Simulation summary

monoclinic Mg₂Ir₂Sn (C2/c) by r²SCAN -> avg. Im ε_inter for λ from 800 to 2500 nm 31
monoclinic La₃Pt₇Ga₄ (C2/m) by r²SCAN -> avg. Im ε_inter for λ from 800 to 2500 nm 38
orthorhombic LuPtSi (Pnma) by r²SCAN -> avg. Im ε_inter for λ from 800 to 2500 nm 21
monoclinic La₄RuZn (C2/c) by r²SCAN -> avg. Im ε_inter for λ from 800 to 2500 nm 36
trigonal YHf₂P₃ (P-3m1) by r²SCAN -> avg. Im ε_inter for λ from 800 to 2500 nm 23
orthorhombic ZrCu₂P₂ (Cmcm) by r²SCAN -> avg. Im ε_inter for λ from 800 to 2500 nm 37
monoclinic Sr₂NiSn₂ (C2/m) by r²SCAN -> avg. Im ε_inter for λ from 800 to 2500 nm 17
Ba3Zn2Si2 (C2/m) by r²SCAN -> avg. Im ε_inter for λ from 800 to 2500 nm 17
tetragonal YNbSn (P4/nmm) by r²SCAN -> avg. Im ε_inter for λ from 800 to 2500 nm 18
Nb2Mn (I4/mmm) by r²SCAN -> avg. Im ε_inter for λ from 800 to 2500 nm 37
orthorhombic Pd₅Cu₃ (Cmmm) by r²SCAN -> avg. Im ε_inter for λ from 800 to 2500 nm 33
hexagonal CaCo₂Ga₉ (P6/mmm) by r²SCAN -> avg. Im ε_inter for λ from 800 to 2500 nm 25